Ca2SnO4 in Pbam by r2SCAN → one-dimensional rms displacement of Ca atoms at 0 K 0.045 angstrom, one-dimensional rms displacement of Sn atoms at 0 K 0.030 angstrom, one-dimensional rms displacement of O atoms at 0 K 0.054 angstrom
V3Ga2Al in Cmmm by r2SCAN (remark: The state that began with all its spins parallel has lost its moments, and lies 75 meV per spin above this order in r2SCAN, which is far less than parallel spins do in the model. So its spins don't follow the model, and none of these values can be relied on) → Néel temperature T_N 1560 K, mean-field transition temperature T_MF 2040 K, Weiss temperature -1610 K, magnon energy bandwidth 669 meV
SiO2 in C2221, Al-for-Si substitution by HSE06 (remark: further charges may be stable) → (0/−) defect level above the top of the valence band 1.40 eV, (0/−) defect level below the bottom of the conduction band 6.09 eV
Ra2LaPtO6 in Fm-3m by r2SCAN → net magnetic moment μ 0.10 μ_B/atom
CaIn in Pm-3m by r2SCAN → absolute Raman efficiency of the dominant peak 0 ×10⁻⁹ per cm per sr, summed Raman efficiency ΣS_i (all peaks) 0 ×10⁻⁹ per cm per sr
Cu3Au4Ga2 in C2/m by r2SCAN → E_form -0.08 eV atom⁻¹
C8H14N2O9Sr in C2/c by r2SCAN+rVV10 → energy above the convex hull 127 meV atom⁻¹, E_coh per atom 4.73 eV atom⁻¹, crystal density 2.01 g/cc
ordered NiSn0.5Ge1.5 in Pn-3m by r2SCAN → maximum zone-centre vibrational frequency of the computational cell 256.1 cm-1, mixing energy relative to NiSn2 and NiGe2 in the Fm-3m structure 43.72 meV atom⁻¹
Mg3Bi in I4/mmm by r2SCAN → N(E_F) including spin-orbit coupling 0.37 per eV per atom
ordered Na1.5Li0.5Se in P-4m2 by r2SCAN → m_e* (DOS) 0.27 m_e, CB effective density of states at 300 K 3.6e+18 cm⁻³, energy of the next conduction band above the lowest one 0.84 eV, m_h* 2.1 m_e, m_h* (DOS) 7.1 m_e, N_V (300 K) 4.8e+20 cm⁻³
YMgZn in P-62m by r2SCAN → reflectivity for light of wavelength 450 nm 61 %, reflectivity for light of wavelength 550 nm 65 %, reflectivity for light of wavelength 633 nm 70 %, reflectivity for light of wavelength 650 nm 70 %
fcc Pd(110)/β′-NbRu(101) junction by r2SCAN+rVV10 → work of separation 4.58 J/m², minimum distance across the interface d_min 2.46 angstrom, contact potential difference (CPD) 0.42 eV
YScCS in P63mc by r2SCAN → principal EFG component V_zz at the Y site 0.00 ×10²¹ V/m², principal EFG component V_zz at the Sc site 0.156 ×10²¹ V/m², Sc quadrupolar asymmetry parameter η_Q 0.00, absolute value of eQV_zz/h at the scandium nucleus 0.832 MHz, max. NQR freq. (Sc) 0.178 MHz, principal EFG component V_zz at the C site 0.33 ×10²¹ V/m²
MgTa2Co2 in P4/mbm by r2SCAN → absolute value of eQV_zz/h at the tantalum nucleus 1658 MHz, max. NQR freq. (Ta) 354 MHz, principal EFG component V_zz at the Co site 4.64 ×10²¹ V/m², Co quadrupolar asymmetry parameter η_Q 0.02, absolute value of eQV_zz/h at the cobalt nucleus 47.1 MHz, max. NQR freq. (Co) 10.1 MHz
YNi in P63/mmc by HSE06 → electronic DOS in a window of about ±0.2 eV centered on the Fermi energy 0.359 states/eV per atom
Rb2HfBr4I2 in C2/m, on the lattice of Rb2TiBr4I2 by PBEsol → lowest optical phonon frequency at Γ (imaginary shown as negative) 17.73 cm-1